Crystal	Space group	Case	Functional	MLIP-BTE fraction of phonon thermal conductivity arising from intermode tunneling at room temperature [%]	Relative contribution of four-phonon processes to the scattering of heat-carrying modes at room temperature, from the Boltzmann transport equation with a machine-learned potential [%]	Mean free path above which phonons carry half of the heat at room temperature (Boltzmann transport, machine-learned potential) [nm]	aa component of the lattice thermal conductivity tensor at room temperature (phonon Boltzmann equation, ML interatomic potential) [W m-1 K-1]	κph,b (300 K, MLIP + BTE) [W m-1 K-1]	MLIP-based BTE lattice thermal conductivity along c at room temperature [W m-1 K-1]
SnBaRb2Te4	P21212	temperature: 300	Boltzmann equation in PET-MAD, on a structure that the potential relaxed and DFT didn't	27.53	12.1	8.5	0.54	0.46	0.25
Y3LaPbSi3O13	P63	temperature: 300	Boltzmann equation in PET-MAD, on a structure that the potential relaxed and DFT didn't	31.87	6.4	14.5	1.42	1.42	2.44